When ordered In0.25Ga0.75P0.25As0.5Sb0.25 (P1, triclinic) is calculated with DFT (LDA) (remark: doubtful: it includes the strain energy of another functional's geometry), the formation energy is -0.23 eV per atom.